Q: What does rev-vdW-DF2 give for CrSBr [Pmmn]?
A: The magnetic moment is 3.0 μB per formula unit.

Task: estimate the GGA-PBE result for HgCdSe2 [I-42d].
Answer: magnetic moment 0.00 μB per formula unit